First-principles data

| Compound | Space group | Theory | Result |
|---|---|---|---|
| NpLiNa2S4 | P2/m, No. 10 | r²SCAN shifted to the HSE06 gap | calculated onset above band gap 0.22 eV; onset of direct absorption at 10 per μm 2.09 eV; efficiency of an ideal solar cell 0.5 μm thick by direct absorption 21.6 % |
| Sn2AgRbBr6 | R3, No. 146 | r²SCAN+rVV10 shifted to the HSE06 gap | calculated onset above band gap 0.13 eV; onset of direct absorption at 10 per μm 3.07 eV; direct absorption at 589 nm 0.00 per μm; efficiency of an ideal solar cell 0.5 μm thick by direct absorption 8.7 % |
| SnUSe3 | P21/m, No. 11 | r²SCAN+rVV10 shifted to the HSE06 gap | calculated onset above band gap 0.13 eV; onset of direct absorption at 10 per μm 1.55 eV; direct absorption at 589 nm 15 per μm; efficiency of an ideal solar cell 0.5 μm thick by direct absorption 28.1 % |
| K5AmO6 | C2/m | r²SCAN shifted to the HSE06 gap | calculated onset above band gap 0.05 eV; onset of direct absorption at 10 per μm 3.01 eV; direct absorption at 589 nm 0.00 per μm; efficiency of an ideal solar cell 0.5 μm thick by direct absorption 6.6 % |
| AuBa2P | R3m, No. 160 | r²SCAN+rVV10 shifted to the HSE06 gap | calculated onset above band gap 0.11 eV; onset of direct absorption at 10 per μm 1.57 eV; direct absorption at 589 nm 21 per μm; efficiency of an ideal solar cell 0.5 μm thick by direct absorption 29.8 % |
| scheelite RuRbO4 | - | r²SCAN shifted to the HSE06 gap | calculated onset above band gap 0.14 eV; onset of direct absorption at 10 per μm 1.77 eV; direct absorption at 589 nm 1.7 per μm; efficiency of an ideal solar cell 0.5 μm thick by direct absorption 8.4 % |
| Sr3TiMo2O9 | C2 | r²SCAN+U shifted to the HSE06 gap | calculated onset above band gap 0.39 eV; onset of direct absorption at 10 per μm 1.66 eV; efficiency of an ideal solar cell 0.5 μm thick by direct absorption 22.1 % |
| RhCoCsS3 | P21/m, No. 11 | r²SCAN shifted to the HSE06 gap | calculated onset above band gap 0.08 eV; onset of direct absorption at 10 per μm 2.15 eV; direct absorption at 589 nm 0.00 per μm; efficiency of an ideal solar cell 0.5 μm thick by direct absorption 19.0 % |